{"formula": "wurtzite cuprous hydride", "xc": "DFT (r2SCAN)", "upper bound to the double-well depth of the polar distortion [meV/atom]": 48.3, "energy of the nonpolar reference structure relative to the polar phase [meV/atom]": 48.3}